Simulation summary

Formula & Symmetry & Method & Result \\
\hline
RbCd3ZnPAs2 & Pmm2 & r²SCANh & volume of the conventional unit cell (8 atoms) 203.1 Å³; volume per atom 25.38 Å³ \\
ThSi2-type BaGe2 & - & r²SCAN & conventional cell volume 338.3 Å³; number of formula units Z 4 \\
inverse spinel Zn2SnO4 & Imma & r²SCAN & volume of the conventional unit cell 324.2 Å³; number of formula units Z 4; volume per atom 11.58 Å³ \\
CsKSn2Br6 & P4/mmm & SevenNet-l3i5 (machine-learned potential) & conventional cell volume 403.4 Å³; number of formula units Z 1 \\